Calculated properties

crystal, symmetry, method, result
Na4Zr2Se3S3, Cm, HSE06, volume of the conventional unit cell (24 atoms) 568.4 Å³; volume per atom 23.68 Å³
Ti15Sn4WO40, P-1, r2SCAN, unit cell volume (Z = 1) 649.8 Å³
hexagonal Pd2Ge, P-62m, PET-OMAD-S (machine-learned potential), unit-cell volume 132.2 Å³; number of formula units Z 3
CaSnAs2, I4/mcm, r2SCAN+rVV10, volume of the unit cell 382.7 Å³; number of formula units Z 4
Zr6OsNi, I4/mmm, r2SCAN, cell volume V (Z = 2) 320.2 Å³
Sr3AsP, Pmmn, rev-vdW-DF2, unit cell volume (Z = 2) 324.4 Å³
CaIn2Bi2, P6_3/mmc, PBE, unit-cell volume (10 atoms) 355.5 Å³
Sc2Pd8Au, C2/m, r2SCAN, conventional cell volume (Z = 2) 350.2 Å³
Sc4CoAu2Ga, R-3m, HSE06, volume of the unit cell (hexagonal axes) 439.8 Å³; number of formula units Z 3; volume per atom 18.33 Å³
ordered Cd0.5Hg0.5Br2, P-4m2, PBE+D3, unit cell volume (6 atoms) 202.0 Å³
CoMo3, Immm, r2SCAN, unit-cell volume (8 atoms) 117.5 Å³
Si5Ge2C, P-42m, PBEsol, volume of the conventional unit cell (8 atoms) 141.3 Å³
PbF2, Fm-3m, vdW-DF, unit cell volume 220.2 Å³; number of formula units Z 4; volume per atom 18.35 Å³
AgIn, P-1, r2SCAN, cell volume V 85.03 Å³; number of atoms in the cell 4
KSnH, P2_1/m, HSE06, volume of the unit cell 168.1 Å³; number of formula units Z 2
gray As, R-3m, r2SCAN+rVV10, "unit cell volume (hexagonal axes, 6 atoms) 131.6 Å³"
Ge3CSi6, Cm, SevenNet-0 (machine-learned potential), volume of the conventional unit cell 381.2 Å³; number of atoms in the cell 20; volume per atom 19.06 Å³
C8H20N2O2Sn, Aea2, r2SCAN+rVV10, conventional cell volume (132 atoms) 1142 Å³
TlGaCr2O8, C2/m, r2SCAN, cell volume (Z = 2) 364.1 Å³
CaBi2O4, C2/m, LDA, unit cell volume 233.6 Å³; number of formula units Z 2
BiSiAsO5, Cc, r2SCAN, unit cell volume (32 atoms) 447.0 Å³
ordered Sn0.5Ge0.4Si0.1, Cm, optB88-vdW, conventional cell volume 601.7 Å³; number of atoms in the cell 20
CaMoS4, I4_1/a, PBEsol, unit-cell volume 554.8 Å³; number of atoms in the cell 24
BeSiSb2, Fdd2, SevenNet-l3i5 (machine-learned potential), unit cell volume (32 atoms) 788.0 Å³
MnRhPtSn, I-4m2, r2SCAN, unit cell volume (Z = 2) 125.8 Å³; volume per atom 15.73 Å³
TaNbAu2, Cmm2, PET-OMat-S (machine-learned potential), unit-cell volume 143.8 Å³; number of formula units Z 2; volume per atom 17.98 Å³
Al2PAs, Ima2, PET-OMAD-S (machine-learned potential), unit-cell volume 692.1 Å³; number of formula units Z 8; volume per atom 21.63 Å³
Al2W5, R-3m, r2SCAN, unit cell volume (hexagonal axes) 327.1 Å³; number of atoms in the cell 21
In2AlN3, P3m1, LDA, cell volume 80.09 Å³; number of atoms in the cell 6; volume per atom 13.35 Å³
X1-La2SiO5, -, r2SCAN0, conventional cell volume 464.6 Å³; number of formula units Z 4; volume per atom 14.52 Å³
FeCo3Pd4Ni6, Pm, PBEsol, cell volume V 166.2 Å³; number of formula units Z 1; volume per atom 11.87 Å³
C7H5Bi, Pc, HSE06+D3, volume of the unit cell (26 atoms) 321.0 Å³; volume per atom 12.35 Å³